First-principles data

formula, symmetry, functional, net moment per formula unit [μB]
Cs₃SrTlSn₃, "C2/m, No. 12", r²SCAN, 0.00
KSc(SO4)2, C2/m, PBE0, 0.00
TaSe₂Br₂, "C2/m, No. 12", r2SCAN+D4, 0.00
NaTcO3, Pn-3, r²SCAN, 0.00